We ran Ziman's formula (on r2SCAN's electron-phonon coupling, with PBEsol's spin-orbit correction) on Th3P4-type La3Te4 and found that its (1/ρ)(dρ/dT) of the phonon-limited resistivity at room temperature in r2SCAN with any SOC correction is 0.341 % per K. When orthorhombic Ta5B6 (No. 65) is calculated with Ziman's formula (on r2SCAN's electron-phonon coupling, with PBEsol's spin-orbit correction), the (1/ρ)(dρ/dT) of the phonon-limited resistivity at room temperature in r2SCAN with any SOC correction is 0.439 % per K.